Computed values

compound  space group  method  result
C2 Hf6 N3  #162  r2SCAN meta-GGA  C11 450 GPa; C12 139 GPa; C13 94.1 GPa; C33 488 GPa; C44 122 GPa; C15 21.9 GPa
RbNa2Cu3As2  R-3m  r2SCAN meta-GGA  C11 62.3 GPa; C12 19.9 GPa; C13 22.2 GPa; C33 28.9 GPa; C44 29.9 GPa; C14 -6.5 GPa
Nb5S2  I4/mmm  r²SCAN+rVV10  C11 281 GPa; C12 130 GPa; C13 56.5 GPa; C33 105 GPa; C44 7.7 GPa; C66 107 GPa
P6 Sc5 Y1  #12  r2SCAN meta-GGA  C44 79.6 GPa; C55 79.3 GPa; C66 66.8 GPa; C15 -17.4 GPa; C25 17.2 GPa; C35 0.0 GPa